DFT results

Within DFT-PBE, Be7Se2Br10 [P1, no. 1] is found to have a volume of 26.9 Å³ per atom.